First-principles data

I4/mmm La₂O₂Te(103)/F-43m ScNiSb(110) stack, lattice match 2
functional: r2SCAN+rVV10
interface separation energy: 0.985 J m⁻²
smallest cross-interface atomic separation: 2.02 Å
interface dipole Δ: -0.939 eV

I4/mcm TiSb₂(112)/Im-3m V(111) stack
functional: r2SCAN+rVV10
interface separation energy: 3.61 J m⁻²
smallest cross-interface atomic separation: 2.61 Å
work function difference (TiSb₂ minus V): 0.546 eV